Calculated properties

Formula; Symmetry; Theory; Remark; ΔE_f [eV/atom]
tetragonal HgPbSe2; I-42d; r2SCAN; -; -0.3
trigonal Cu4Co3Hf3; P3m1; PET-OMat-S (machine-learned potential); -; 0.3
Hf5O2N5; C2/m; r2SCAN; -; -2.3
trigonal WTaSi2C4; P3m1; SCAN; doubtful: it includes the strain energy of another functional's geometry; 0.1
monoclinic Cu2FeSc8; C2/m; r2SCAN; -; -0.1
tetragonal Al2Cu3Ti; P4/mmm; PET-OMat-S (machine-learned potential); -; -0.2
K2PaNpN4; P2/m; r2SCAN; -; -1.2
orthorhombic Sn2Ge3SeTe4; Imm2; r2SCAN; doubtful: it includes the strain energy of another functional's geometry; -0.1
monoclinic AlLu4SiNO8; P2_1/c; LDA; doubtful: it includes the strain energy of another functional's geometry; -3.5
tetragonal Mn2WTa3; P4/mmm; r2SCAN; -; -0.1
monoclinic In7Rh4La3; C2/m; r2SCAN; -; -0.7
tetragonal Pt4TaY2Si3; P-4m2; r2SCAN; -; -1.1
trigonal CsGeTlCl6; P312; r2SCAN; -; -1.2
K2LiAsO4; C2/m; r2SCAN; -; -2.0
MnPd4H; P4/mmm; r2SCAN; -; -0.3
tetragonal In5Rh; I4/mcm; r2SCAN; -; -0.3